First-principles data

GaRuF6 [#148], temperature: 300 K; r2SCAN; lattice thermal conductivity within one 100 nm grain (a) 7.8 W/(m K); lattice thermal conductivity within one 100 nm grain (b) 7.8 W/(m K); lattice thermal conductivity within one 100 nm grain (c) 11 W/(m K)
VSe3 [#11], temperature: 600 K; r²SCAN+rVV10; lattice thermal conductivity within one 100 nm grain (a) 0.36 W/(m K); lattice thermal conductivity within one 100 nm grain (b) 3.3 W/(m K); lattice thermal conductivity within one 100 nm grain (c) 0.41 W/(m K)
Nb2Al [#136], temperature: 600 K; r2SCAN (remark: metallic, and in good metals electrons carry most of the heat; the lattice part leaves out scattering by electrons, so may be too high); lattice thermal conductivity within one 100 nm grain (a) 4.5 W/(m K); lattice thermal conductivity within one 100 nm grain (b) 4.5 W/(m K); lattice thermal conductivity within one 100 nm grain (c) 7.3 W/(m K)
CdIn2SnAs4 [#121], temperature: 300 K; r²SCAN+rVV10; lattice thermal conductivity within one 100 nm grain (a) 4.3 W/(m K); lattice thermal conductivity within one 100 nm grain (b) 4.3 W/(m K); lattice thermal conductivity within one 100 nm grain (c) 4.1 W/(m K)
In2O(PO4) [#2], temperature: 300 K; r2SCAN; lattice thermal conductivity within one 100 nm grain (a) 2.6 W/(m K); lattice thermal conductivity within one 100 nm grain (b) 3.2 W/(m K); lattice thermal conductivity within one 100 nm grain (c) 2.2 W/(m K)
C40 TiSi2 [P6222], at 600 K; r2SCAN (remark: metallic, and in good metals electrons carry most of the heat; by r2SCAN, their part is 54 W/(m K) at 300 K; the lattice part leaves out scattering by electrons, so may be too high); lattice thermal conductivity within one 100 nm grain (a) 7.2 W/(m K); lattice thermal conductivity within one 100 nm grain (b) 7.2 W/(m K); lattice thermal conductivity within one 100 nm grain (c) 8.1 W/(m K)
Na2UTeO7 [Ama2], at 300 K; r2SCAN; lattice thermal conductivity within one 100 nm grain (a) 1.6 W/(m K); lattice thermal conductivity within one 100 nm grain (b) 1.2 W/(m K); lattice thermal conductivity within one 100 nm grain (c) 0.92 W/(m K)
Mg6Ge2Si [Immm], at 600 K; r2SCAN; lattice thermal conductivity within one 100 nm grain (a) 2.9 W/(m K); lattice thermal conductivity within one 100 nm grain (b) 2.8 W/(m K); lattice thermal conductivity within one 100 nm grain (c) 2.5 W/(m K)
Cu2HfTeSeS [C2/m], at 300 K; r2SCAN; lattice thermal conductivity within one 100 nm grain (a) 1.1 W/(m K); lattice thermal conductivity within one 100 nm grain (b) 2.9 W/(m K); lattice thermal conductivity within one 100 nm grain (c) 0.79 W/(m K)
KNaMnO2 [#66], temperature: 300 K; r²SCAN+U; lattice thermal conductivity within one 100 nm grain (a) 1.2 W/(m K); lattice thermal conductivity within one 100 nm grain (b) 1.2 W/(m K); lattice thermal conductivity within one 100 nm grain (c) 1.8 W/(m K)
Ba2MgSb2 [#72], temperature: 300 K; r²SCAN+rVV10; lattice thermal conductivity within one 100 nm grain (a) 0.90 W/(m K); lattice thermal conductivity within one 100 nm grain (b) 0.86 W/(m K); lattice thermal conductivity within one 100 nm grain (c) 1.6 W/(m K)
GaAlSbAs [R3m], at 600 K; r²SCAN+rVV10; lattice thermal conductivity within one 100 nm grain (a) 6.7 W/(m K); lattice thermal conductivity within one 100 nm grain (b) 6.7 W/(m K); lattice thermal conductivity within one 100 nm grain (c) 5.9 W/(m K)